In3Ga2AlSb6 (C222, no. 21) by DFT (PBEsol) (remark: without LO-TO splitting) -> highest-frequency Γ mode without LO–TO splitting 297 cm⁻¹
KDy(SeO4)2 (P-3, no. 147) by r2SCAN meta-GGA -> energy separation ΔE to the next valence band 0.00 eV
MgMoO4 (magnesium molybdate) (P-1, no. 2) by r2SCAN meta-GGA -> modulus of rigidity (G) 46 GPa, elastic modulus (E) 123 GPa
CaAcCr2O8 (I-4m2, no. 119) by HSE06 hybrid DFT -> theoretical smallest direct gap 1.70 eV